Zr<sub>6</sub>O<sub>11</sub> (Pmm2), niobium-for-zirconium substitution (site 3 of 6), dopant: Nb, 16.7% by HSE06 -> calculated largest gap near E<sub>F</sub> 2.747 eV, calculated HOMO-LUMO gap 0.332 eV, total magnetic moment per cell 1 μB, largest single-site spin moment (m<sub>max</sub>) 0.607 μB
Ni3FeSe8 (C2/m) by r²SCAN+rVV10 -> DOS at E<sub>F</sub> 0.43 per eV per atom